Simulation summary

Formula & Space group & Theory & Remark & net magnetization [Bohr magnetons per atom] \\
\hline
CoMoN$_2$ & No. 186 & DFT (LDA) & - & 0.20 \\
Ba6InN & C2/m & r2SCAN+rVV10 & - & 0.25 \\
In3GaSeS3 & P21/m & r2SCAN+rVV10 & - & 0.00 \\
Rb₂KUS₄ & #10 & r2SCAN+rVV10 & - & 0.00 \\
Be$_5$Sb$_2$Te$_4$ & No. 141 & DFT-r2SCAN & - & 0.00 \\
PdCu5Zn6 & P-3m1 & DFT-r2SCAN & - & 0.00 \\
B$_3$Hf$_3$Sn$_2$ & No. 187 & DFT-r2SCAN & - & 0.00 \\
Cl$_6$PbRu & No. 12 & r2SCAN+rVV10 & - & 0.00 \\
Hf6BeBi2 & P-62m & DFT-r2SCAN & - & 0.00 \\
AlGa$_3$Ge$_4$Li$_4$ & No. 186 & DFT-r2SCAN & - & 0.00 \\
HoInMg & No. 189 & r2SCAN+rVV10 & 4f moments left out & 0.00 \\
HgMnO$_3$ & No. 2 & r2SCAN+U & - & 0.00 \\